First-principles data

Formula; Space group; Functional; Result
CaCu5-type YCu5; P6/mmm; r2SCAN+rVV10; volume of the conventional unit cell (6 atoms) 86.16 Å³
NaK3S2; P-4m2; HSE06; "unit-cell volume 189.6 Å³; number of formula units Z 1"
fcc Ca; Fm-3m; PBE; volume of the conventional unit cell (4 atoms) 168.7 Å³
La4RuZn2; C2/m; r2SCAN; "unit cell volume 363.9 Å³; number of formula units Z 2"
ordered Hf0.75Zr0.25O2; P-42m; AM05; "cell volume V 130.5 Å³; number of atoms in the cell 12"
MgAl2Te4; I-4; r2SCAN; "cell volume 460.8 Å³; number of atoms in the cell 14; volume per atom 32.91 Å³"
CuBe2GaTe4; I-42m; r2SCANh; volume of the conventional unit cell (16 atoms) 397.4 Å³
ZnNiGeO4; P4122; r2SCAN+U; "unit-cell volume 285.9 Å³; number of atoms in the cell 28; volume per atom 10.21 Å³"